Calculated properties

crystal	symmetry	theory	remark	result
Ga2BAs2O8(AsO4)	C2	HSE06	-	unit cell volume 460.4 Å³; number of formula units Z 2
Li2FeF5	Cmcm, No. 63	r2SCAN+U	-	unit cell volume (32 atoms) 371.5 Å³
Sr2CuNpS5	Cmc21, No. 36	r2SCAN	-	unit cell volume 845.6 Å³; number of formula units Z 4
YPaAs2	R-3m, No. 166	r2SCAN	-	unit cell volume (hexagonal axes, Z = 3) 296.4 Å³
Sr8SiGe3O16	P1	PBEsol	-	unit cell volume (28 atoms) 404.2 Å³
Ra2TeSe2	I4/mmm	r2SCAN+rVV10	-	unit cell volume 364.1 Å³; number of formula units Z 2; volume per atom 36.41 Å³
Sr2ZrSnO6	Amm2	BLYP	doubtful	unit cell volume 296.6 Å³; number of atoms in the cell 20; volume per atom 14.83 Å³
MgGeO3 ilmenite	-	rigid-ion Morse (force field)	-	unit cell volume (hexagonal axes, 30 atoms) 297.7 Å³; volume per atom 9.925 Å³
Al2Te5	C2/m	r2SCAN+rVV10	-	unit cell volume 454.9 Å³; number of formula units Z 2; volume per atom 32.49 Å³
CSe2	Pbcn	PET-OMat-S+D3(BJ) (machine-learned potential)	-	unit cell volume 349.4 Å³; number of atoms in the cell 12
alpha-cristobalite SiO2	P41212, No. 92	r2SCAN	-	unit cell volume 172.0 Å³; number of formula units Z 4
YBiHfO5	P21/c	r2SCAN+rVV10	-	unit cell volume 451.2 Å³; number of atoms in the cell 32
GeGaSbS4	I-4m2	PET-MAD-S 1.6 (machine-learned potential)	-	unit cell volume (Z = 2) 298.3 Å³
Ti3S	Cmcm, No. 63	PBEsol	-	unit cell volume (16 atoms) 232.8 Å³; volume per atom 14.55 Å³
Pt6AuSb	Fm-3m	vdW-DF-C09	-	unit cell volume 515.3 Å³; number of formula units Z 4
Sr2CdSiF2	P63/mmc, No. 194	r2SCAN	-	unit cell volume 262.6 Å³; number of atoms in the cell 12; volume per atom 21.88 Å³